First-principles data

alpha-B, electrons in the conduction band by PBEsol on HSE06 bands (remark: The power factor isn't converged with the carriers' mesh of wavevectors) => drift mobility along the a axis at 300 K 340 cm² V⁻¹ s⁻¹, drift mobility along the c axis at 300 K 130 cm² V⁻¹ s⁻¹